Calculated properties

## orthorhombic In2 N3 Y1 (Immm, orthorhombic)
PBE results
unit-cell volume: 163.7 Å³
number of atoms in the cell: 12

## tetragonal Ba1 I1 La1 O2 (I4mm, tetragonal)
optPBE-vdW results
volume of the conventional unit cell: 263.8 Å³
number of formula units Z: 2
volume per atom: 26.38 Å³

## tetragonal K2 Ni2 O3 (I4/mmm, tetragonal)
r2SCAN results
unit cell volume (14 atoms): 300.9 Å³

## monoclinic Pd1 Pt1 Si2 (P21/m, monoclinic)
PET-OMat-S (machine-learned potential) results
unit cell volume (8 atoms): 121.7 Å³

## hexagonal C3 In3 Sc1 (P-6m2, hexagonal)
PBEsol results
conventional cell volume: 122.4 Å³
number of formula units Z: 1
volume per atom: 17.48 Å³

## monoclinic Ir2 Mo1 O7 (P21/c, monoclinic)
r2SCAN+rVV10 results
conventional cell volume (Z = 8): 891.2 Å³

## trigonal Hg3 Se1 Te5 Zn3 (P3m1, trigonal)
r2SCAN results
conventional cell volume: 372.0 Å³
number of formula units Z: 1

## LaTaCuSi (Cmmm)
r2SCAN results
volume of the unit cell: 326.1 Å³
number of atoms in the cell: 16

## cubic Cu1 V7 (Im-3m, cubic)
LDA results
cell volume V (Z = 2): 196.4 Å³
volume per atom: 12.28 Å³

## rhombohedral Fe1 Ni1 (R-3m, rhombohedral)
EAM (force field) results
unit cell volume (hexagonal axes): 63.70 Å³
number of formula units Z: 3

## CdSiF6 (R-3)
SG4 results
unit-cell volume (hexagonal axes, 24 atoms): 314.2 Å³

## stannite Cu2ZnGeS4 (I-42m)
r2SCAN results
unit cell volume (Z = 2): 296.1 Å³

## cubic Al1 Mn1 Ru1 Ti1 (F-43m, cubic)
r2SCAN+rVV10 results
unit cell volume (Z = 4): 221.4 Å³
volume per atom: 13.84 Å³

## Sr3Cu2O5 (Immm)
HSE06 results
unit cell volume (Z = 2): 279.3 Å³

## hexagonal Cu1 Nd1 Si1 (P63/mmc, hexagonal)
PBEsol+U+D3(BJ) results
unit-cell volume (Z = 2): 112.6 Å³

## InAlAsSb (R3m)
LDA results
cell volume V (hexagonal axes, 12 atoms): 268.2 Å³
volume per atom: 22.35 Å³

## Si6C3Sn2Ge (Fmm2)
SG4 results
volume of the unit cell: 842.4 Å³
number of formula units Z: 4

## tetragonal Fe1 Mg1 Pd6 (P4/mmm, tetragonal)
r2SCAN results
unit cell volume (Z = 1): 118.2 Å³

## KTl2Br3 (Immm)
PBEsol results
unit cell volume: 422.9 Å³
number of formula units Z: 2
volume per atom: 35.24 Å³

## CoPtNi2 (P4mm)
SevenNet-l3i5 (machine-learned potential) results
volume of the conventional unit cell (Z = 1): 49.31 Å³

## Sc2AuCu (Fm-3m)
r2SCAN results
volume of the conventional unit cell (16 atoms): 291.8 Å³

## orthorhombic Bi1 O4 Ta1 (Cmc21, orthorhombic)
PBEsol results
volume of the conventional unit cell (24 atoms): 330.7 Å³

## orthorhombic Nb2 V3 Zn1 (Amm2, orthorhombic)
PET-OMAD-S (machine-learned potential) results
unit-cell volume (Z = 2): 175.9 Å³
volume per atom: 14.66 Å³

## orthorhombic Au1 Mg2 Zr1 (Ama2, orthorhombic)
r2SCAN results
unit cell volume: 318.6 Å³
number of formula units Z: 4